First-principles data

PdGa8Ge3Br32 (C2/m) by HSE06+D3 -> volume of the conventional unit cell (Z = 2) 2721 Å³
orthorhombic ScAlPAs (Pmn21) by GGA-PBE -> volume of the conventional unit cell (Z = 2) 184.1 Å³, volume per atom 23.01 Å³
Ti5ZnSn2 (I4/mmm) by GGA-PBEsol -> volume of the conventional unit cell 274.8 Å³, number of atoms in the cell 16
tetragonal Cd3SeTe2 (I-4m2) by GGA-PBE -> volume of the conventional unit cell (Z = 2) 410.3 Å³